Simulation summary

Q: What does HSE06 hybrid DFT give for the Ca(2p3/2) photoemission peak of Ca$_{3}$Cu$_{2}$O$_{5}$ (Immm)?
A: The VBM-referenced binding energy (BE) is 343.23 eV.

Task: estimate the HSE06 with spin–orbit coupling result for p-type carriers in HgGeSe (Pmn2$_{1}$).
Answer: peak relaxation-time-normalized power factor at room temperature 14 ×10¹⁰ W/(m K² s), peak relaxation-time-normalized power factor at 600 K 36 ×10¹⁰ W/(m K² s) and peak relaxation-time-normalized power factor at 900 K 64 ×10¹⁰ W/(m K² s)

Task: estimate the r2SCAN meta-GGA result for Mn$_{3}$Ni$_{2}$RhAs$_{3}$ (Amm2).
Answer: elastic shear modulus 49.1 GPa, modulus of elasticity in tension 131 GPa, Poisson ratio (ν) 0.33, D$_{calc}$ 7.97 g/cm^3, bulk modulus of elasticity 129 GPa and universal anisotropic index 0.13

Q: What does r2SCAN meta-GGA give for SnSiO$_{4}$ (P2/c) (remark: doubtful)?
A: The directional harmonic mean hole mass ⟨1/m$_{h}$*⟩⁻¹ is 2.004 m_e.

Q: What does r2SCAN meta-GGA give for CaCu2O3 (Pmmn)?
A: The D$_{calc}$ is 4.89 g/cm^3 and the atomization energy per atom is 4.63 eV atom⁻¹.

Q: What does r2SCAN meta-GGA give for Mg$_{2}$IrAg$_{2}$ (I4/mmm)?
A: The electron–phonon coupling constant λ is 0.21, the percentage of the electron-phonon coupling constant λ from the three lowest branches is 41 %, the superconducting critical temperature T$_{c}$ is 0.00 K, the superconducting critical temperature T$_{c}$ (anisotropic calculation) is 0.00 K, the electronic heat capacity coefficient renormalised by electron-phonon coupling is 3.9 mJ/(K² mol of formula units) and the electronic density of states N(E$_{F}$) for both spin directions is 0.28 per eV per atom.

Task: estimate the r2SCAN meta-GGA result for Pr$_{2}$B$_{5}$ (C2/c).
Answer: average atomic basin volume of praseodymium from Bader analysis 22.3 Å^3 and average atomic basin volume of boron from Bader analysis 10.6 Å^3

Task: estimate the r2SCAN meta-GGA result for polar LiOsO$_{3}$ (T = 600 K).
Answer: phonon frequency below which 50% of the heat is carried for a grain size of 100 nm 93 1/cm and phonon frequency below which 90% of the heat is carried for a grain size of 100 nm 343 1/cm

Task: estimate the r2SCAN meta-GGA result for Cu$_{3}$Te$_{2}$ (P-3m1).
Answer: ΔH$_{f}$ 0.01 eV atom⁻¹

Q: What does r2SCAN+rVV10 give for Al–Zr–Ga–Ti–O glass (14.3 at.% Al, 14.3 at.% Zr, 6.2 at.% Ga, 1.8 at.% Ti and 63.2 at.% O) (remark: a learned potential made the glass)?
A: The vibrational specific heat (harmonic, T = 100 K) is 0.194 J/g·K, the vibrational specific heat (harmonic, T = 150 K) is 0.315 J/g·K, the vibrational specific heat (harmonic, T = 200 K) is 0.414 J/g·K, the vibrational specific heat (harmonic, T = 250 K) is 0.491 J/g·K, the vibrational specific heat (harmonic, T = 300 K) is 0.550 J/g·K and the vibrational specific heat (harmonic, T = 400 K) is 0.626 J/g·K.

Q: What does r2SCAN+rVV10 give for Ga₂TeSeS (Cc, No. 9)?
A: The root-mean-square displacement of selenium atoms along a at 298 K is 0.102 angstrom, the b-axis RMS displacement of Se at 298 K is 0.111 angstrom, the 298 K rms displacement ⟨u_c²⟩^(1/2) of selenium atoms is 0.103 angstrom, the root-mean-square displacement of sulfur atoms along a at 298 K is 0.128 angstrom, the b-axis RMS displacement of S at 298 K is 0.123 angstrom and the 298 K rms displacement ⟨u_c²⟩^(1/2) of sulfur atoms is 0.165 angstrom.

Task: estimate the r2SCAN meta-GGA result for TiNi2Au (Pmmn).
Answer: ρλ along the worst axis 21.7 ×10⁻¹⁶ Ω m²

Q: What does r2SCAN+rVV10 give for Hg$_{3}$TeSe$_{2}$ (Cc)?
A: The net spin moment is 0.00 μB/atom.

Q: What does r2SCAN with HSE06 band edges give for the point defect Cu$_\text{i}$ in SrCu$_{2}$O$_{4}$ (I4$_{1}$/a) (remark: further charges may be stable)?
A: The FWHM at room temperature of the luminescence from hole capture by a centre of charge +1 is 0.23 eV.

Q: What does HSE06 hybrid DFT give for BS$_{2}$F$_{3}$ (C2/c)?
A: The calculated E$_{g}$ is 3.37 eV.

Task: estimate the r2SCAN+rVV10 result for CH4FrN3 (Pnma).
Answer: C 2p PDOS per atom integrated over occupied states 1.8, barycentre of the filled part of the C 2p band referenced to the valence band edge E$_{v}$ -5.65 eV, N 2p PDOS per atom integrated over occupied states 4.2, barycentre of the filled part of the N 2p band referenced to the valence band edge E$_{v}$ -3.69 eV, H 1s PDOS per atom integrated over occupied states 0.5 and barycentre of the filled part of the H 1s band referenced to the valence band edge E$_{v}$ -7.38 eV